Simulation summary

Crystal	Space group	Functional	Result
BaYGe2	Cmcm	DFT-r2SCAN	volume of the unit cell 448.3 Å³; number of atoms in the cell 16
Ga2GeMgO6	C2/c, monoclinic	DFT-r2SCAN	unit cell volume 470.7 Å³; number of formula units Z 4
GeSi	P1, triclinic	DFT-r2SCAN	conventional cell volume (8 atoms) 155.0 Å³
CSi3	R3m, rhombohedral	WC	cell volume (hexagonal axes, 12 atoms) 174.0 Å³
La2ScAlO6	C2/m	DFT-HSE06	volume of the unit cell (Z = 2) 239.9 Å³; volume per atom 11.99 Å³
Cd2ZnS2Se	I-4m2	DFT-PBEsol	unit cell volume (Z = 2) 286.2 Å³
monoclinic gallium sesquisulfide	Cc, monoclinic	CHGNet 0.3.0 (machine-learned potential)	unit-cell volume (20 atoms) 454.4 Å³
Ga3Ge3S2Sb3Se	P31m, trigonal	HSE06+D3(BJ)	volume of the conventional unit cell (12 atoms) 300.0 Å³; volume per atom 25.00 Å³
MnS4Y2	Cmc21, orthorhombic	DFT-PBE	unit cell volume (Z = 4) 601.2 Å³
As2Sc3Se	P63/mmc, hexagonal	DFT-r2SCAN	volume of the unit cell (12 atoms) 248.1 Å³; volume per atom 20.68 Å³
Gd2MnO5	C2/m, monoclinic	DFT-PBE	cell volume V (Z = 4) 425.0 Å³
Li2InAlSe4	I-4	DFT-HSE06	unit cell volume (16 atoms) 395.6 Å³
1T-TiSe2	P-3m1	r2SCAN+rVV10	unit cell volume 66.12 Å³; number of formula units Z 1
RuSSe	P213, cubic	DFT-r2SCAN	cell volume V (Z = 4) 195.4 Å³
Ba2LuO6Os	Fm-3m, cubic	DFT-r2SCAN	unit-cell volume 572.0 Å³; number of atoms in the cell 40; volume per atom 14.30 Å³
Ag5Cu2FePd	Fmm2, orthorhombic	MACE-MPA-0 (machine-learned potential)	conventional cell volume (36 atoms) 570.7 Å³